Simulation summary

tetragonal Sn₄Se₄Br [I4/m] by r2SCAN+rVV10 => lowest plasma energy ħω_p over all polarisations 1.66 eV, intermediate-to-maximum principal plasma frequency ratio 0.35, fraction of incident solar radiation absorbed by a flat surface 56 %, T_vis (daylight, 10 nm thick film) 22 %, plasmonic quality factor −ε_1/ε_2 at 633 nm 0.00, R(633 nm) 48 %